Ga3Al2Sb5 (R3m) by LAK → computed bandgap 0.87 eV [expt.: Al0.4Ga0.6Sb (alloy, F-43m): band gap 1.16 eV (300 K, cast ingot, p-type 8.6e17 to 2.8e18 cm-3, optical)]
LaGa2Sn2 (P4/nmm) by GGA-PBE → calculated density 6.51 g/cm3, signed distance to the hull of all other phases (positive above) 204 meV atom⁻¹, crystal binding energy relative to isolated atoms 3.44 eV/atom, D(E<sub>F</sub>) 0.63 per eV per atom
MgZnO<sub>2</sub> (P3m1), under biaxial strain of +2% in the (0001) plane by GGA-PBEsol → Voigt–Reuss–Hill shear modulus 39.85 GPa, Young's modulus E in the Hill approximation 107.5 GPa, elastic stiffness c11 191.4 GPa, elastic stiffness c12 106.0 GPa, elastic stiffness c13 98.12 GPa
BiSbSeTe2 (P21/m), sheet, 1 layer by HSEsol → computed direct band gap 1.429 eV